* tetragonal Y3PdLi2 (space group P4/mmm): PET-OMat-S (machine-learned potential) volume of the conventional unit cell 144.9 Å³, number of formula units Z 1